Computed values

Compound & Symmetry & System & Method & Remark & Result \\
\hline
β-silicon nitride & - & substitutional C impurity at the Si site paired with a Si vacancy & r2SCAN & the host may rearrange around C_Si–v_Si(-1); C_Si–v_Si can rearrange into a lower defect; v_Si can rearrange into a lower defect & Eb for C_Si^0 + V_Si^- → (C_Si-V_Si)^- (positive means attraction) 2.00 eV \\
CrCo2Ni9 & P4/mmm & - & r2SCAN & - & lightness in the CIE L*a*b* color space 85; redness (a*) 1; yellowness (b*) 2; CIELAB chroma 2 \\
TiBr2 & P-3m1 & at 300 K & r2SCAN+U+rVV10 & - & lattice thermal conductivity 5.4 W m-1 K-1; isotopically pure κph 5.5 W m-1 K-1; phonon thermal conductivity κph in grains of size 100 nm 4.1 W m-1 K-1; thermal diffusivity α (lattice only) 3.7 mm²/s; ρc_v 1.46 MJ/(m³ K); anharmonic linewidth/frequency (heat-capacity-weighted, %) 1.1 \\
BaBiO2Cl & Cmcm & evaluated at temperature T = 300 K & r2SCAN & - & frequency below which phonons contribute 50% of κL 48 cm^-1; frequency below which phonons contribute 90% of κL 320 cm^-1 \\